Computed values

When N on C's site in SiC [P63mc] (site 2a at 0 0 0.3, in the growth that favours it most) is calculated with r2SCAN with HSE06 band edges (remark: further charges may be stable), the formation energy with Fermi level at valence band top (charge +1) is -1.29 eV and the formation energy with Fermi level at valence band top (charge 0) is 1.51 eV.